{"compound": "Mg2LiCsTe3", "space_group": "P222_1", "system": "Sb dopant on a Te site", "method": "r2SCAN+rVV10, against HSE06's band edges", "acceptor transition level of the dopant relative to the valence-band maximum [eV]": 0.89, "ionisation energy of the defect's deepest level with respect to the closer band edge [eV]": 0.89}